Computed values

monoclinic CsAuClF2 (No. 12) was studied in r²SCAN+rVV10, where its cell volume V equals 501.4 Å³ and its number of atoms in the cell equals 20. Within r²SCAN, monoclinic GaAlO3 (No. 11) is found to have a cell volume V of 106.4 Å³ and a number of atoms in the cell of 10.